Calculated properties

Ta2HfC2Si (I4mm) was studied in PET-MAD-S 1.6 (machine-learned potential), where its cell volume equals 172.1 Å³, its number of formula units Z equals 2 and its volume per atom equals 14.34 Å³. Within HSE06, Ga3As2Sb (Cmc21) is found to have a cell volume (24 atoms) of 596.3 Å³ and a volume per atom of 24.84 Å³. Within r2SCAN, RhNiAl2 (Fm-3m) is found to have a cell volume (16 atoms) of 201.7 Å³. Within PBE, TaSiC2 (P63mc) is found to have a cell volume of 199.2 Å³, a number of atoms in the cell of 16 and a volume per atom of 12.45 Å³.